1. AgCoTe2 (space group R-3m): r2SCAN+rVV10 C_abs/V of a small sphere in water (400–700 nm) 13 μm²/μm³, C_abs/V of a small sphere in water (700–1350 nm) 4.1 μm²/μm³
2. Pd8AsTe2 (space group C2/m): r2SCAN meta-GGA C_abs/V of a small sphere in water (400–700 nm) 18 μm²/μm³, C_abs/V of a small sphere in water (700–1350 nm) 5.4 μm²/μm³